Computed values

| Crystal | Symmetry | System | Method | Remark | Result |
|---|---|---|---|---|---|
| YCo2BP | I4mm | - | r2SCAN meta-GGA | - | mean Y Bader volume 13.7 Å³; mean Co Bader volume 11.3 Å³; mean B Bader volume 10.4 Å³; mean P Bader volume 16.9 Å³ |
| FeRh4ZnIn2 | P4/mmm | - | r2SCAN meta-GGA | - | magnetization 0.44 T; spin polarisation at the Fermi level -16 % |
| SrAl2H2 | #164 | - | r2SCAN + spin-orbit coupling | The undoped crystal's own electrons and holes change the coefficient by 10 μV/K or more up to 10²⁰ per cm³ at 300 K, up to 10²⁰ at 600 K and up to 10²⁰ at 900 K, and the second set's often at heavier doping and lower temperature too. Those values, of which some even have their sign reversed, hang on the overlap, and on giving electrons and holes the same relaxation time. r2SCAN can close a real gap. HSE06 gives these bands no gap | undoped electrical conductivity over relaxation time at 300 K 40 ×10¹⁸ per Ω m s; undoped electrical conductivity over relaxation time at 600 K 42 ×10¹⁸ per Ω m s; undoped electrical conductivity over relaxation time at 900 K 46 ×10¹⁸ per Ω m s |
| DyIrGe | Pnma | - | r2SCAN meta-GGA | - | distance between the nearest iridium and germanium atoms 2.54 Å; distance between the nearest dysprosium and germanium atoms 2.97 Å |
| CsAgBaBr4 | #11 | - | r2SCAN+rVV10 shifted to the HSE06 gap | - | optical absorption edge at 1 μm⁻¹ (direct transitions only) 4.42 eV; calculated onset energy in excess of the band gap Eg 0.27 eV; optical absorption edge at 10 μm⁻¹ (direct transitions only) 5.45 eV; direct optical absorption coefficient α at λ = 589 nm 0.00 per μm; ideal PCE at 0.5 μm absorber thickness (direct transitions only) 0.0 % |
| Si3Ge(112) [diamond structure (110)]/cubic La2O3(110) interface | - | - | r2SCAN+rVV10 with HSE06 band edges | - | valence band discontinuity ΔEv (positive if higher in Si3Ge) 3.14 eV; conduction band discontinuity ΔEc (positive if higher in Si3Ge) -0.94 eV |
| Sr3Pd4In2 | C2/m | - | r2SCAN meta-GGA | - | imaginary part of the dielectric constant due to interband transitions at 0.5 eV 75; imaginary part of the dielectric constant due to interband transitions at 0.75 eV 47; imaginary part of the dielectric constant due to interband transitions at 1 eV 26; imaginary part of the dielectric constant due to interband transitions at 1.25 eV 14; imaginary part of the dielectric constant due to interband transitions at 1.5 eV 9.4; imaginary part of the dielectric constant due to interband transitions at 2 eV 7.9 |
| MgSb2F12 | #5 | at T = 300 K | r2SCAN+rVV10 | - | cubic force at classical thermal amplitudes (% of harmonic) 17; 100 × τ_4ph⁻¹/τ_total⁻¹ for heat-carrying modes 13; wave-like tunneling share of κL in percent 16 |
| Ta11W(010) slab | #65 | slab thickness = 20.8 Å | HSE06 hybrid DFT | - | calculated bandgap 0.00 eV |
| alpha-Al2O3 | R-3c | C on Al's site next to Y on Al's site | HSE06 hybrid DFT | the host may rearrange around C_Al–Y_Al(+3) | net magnetic moment of the defect with charge +3 2 μB |
| Pt(001) in contact with LaGaO3(120) (orthorhombic perovskite structure) | - | - | r2SCAN+rVV10 | - | film–substrate separation 1.85 Å |
| P63/mmc Mg(0001) on Pm-3m ErMg(100) | - | - | r2SCAN+rVV10 | - | interfacial work of separation 1.65 J/m²; shortest nearest-neighbour distance across the interface 3.12 Å; contact potential difference V_CPD 0.790 eV |
| Y6AuZn5 | #65 | - | r2SCAN meta-GGA | - | stiffness coefficient c44 44.5 GPa; stiffness coefficient c55 47.3 GPa; stiffness coefficient c66 25.3 GPa |
| VPt2SSe5 | #156 | - | DFT-LDA | doubtful: it includes the strain energy of another functional's geometry | formation enthalpy -0.48 eV/atom |
| CuGa3As2Te2 | P-4m2 | electrons | r2SCAN + spin-orbit coupling | The undoped crystal's own electrons and holes change the coefficient by 10 μV/K or more up to 10¹⁸ per cm³ at 600 K and up to 10¹⁹ at 900 K, and the second set's often at heavier doping and lower temperature too. Those values hang on the gap, and on giving electrons and holes the same relaxation time. r2SCAN usually makes a gap too narrow. HSE06 gives these bands a gap of 0.80 eV | Seebeck coefficient at 600 K and a carrier concentration of 1e+18 cm⁻³ -327 μV/K; Seebeck coefficient at 600 K and a carrier concentration of 1e+19 cm⁻³ -237 μV/K; Seebeck coefficient at 600 K and a carrier concentration of 1e+20 cm⁻³ -108 μV/K |
| ZrTiMoRh | #99 | - | r2SCAN meta-GGA | - | main component Vzz of the EFG tensor at Zr -0.75 ×10²¹ V/m²; η of the EFG at Zr 0.00; magnitude of CQ(Zr) 3.20 MHz; position of the highest-frequency peak in the zirconium NQR spectrum 0.960 MHz; main component Vzz of the EFG tensor at Ti 0.20 ×10²¹ V/m²; η of the EFG at Ti 0.00 |